DFT results

According to r2SCAN+rVV10, C2/m CoGe(100) on P42/mnm TaO2(100) has a work of separation of 1.70 J/m², a shortest distance across of 1.94 Å and a contact potential of 0.05 eV.
At the r²SCAN level, rhombohedral La2ZnRuO6 in No. 148 shows an energy of formation of -2.6 eV per atom.
According to r²SCAN, the (100) face of tetragonal NaLaPb2 in No. 123 has a surface energy of 0.5 J/m².
At the r²SCAN level, orthorhombic CeYS3 in No. 62 shows an energy above hull of 5 meV/atom, a cohesive energy of 5.81 eV/atom and a density of 4.70 g/cm³.
At the r²SCAN level, ZrTe3O8 in Ia-3 shows a mean electron mass of 1.00 electron masses.
At the r²SCAN level, Hf3O3N2 in Cm shows a highest polar longitudinal frequency of 800 cm-1.
At the r2SCAN shifted to the HSE06 gap level, rhombohedral PmAg2PuO6 in No. 148 shows a refractive index at long wavelengths of 2.49, an electronic permittivity of 6.18, a refractive index at 589 nm of 2.87, a birefringence at long wavelengths of 0.073, a birefringence at 589 nm of 0.114 and an onset of direct absorption at 1 per μm of 2.39 eV.
At the HSE level, triclinic Eu3AuO6 in No. 2 shows an electronic permittivity of 4.57, a refractive index of 2.14, a birefringence of 0.268, a reflectance below the gap of 0.132 and an electronic polarisability of 18.5 Å³ per formula unit.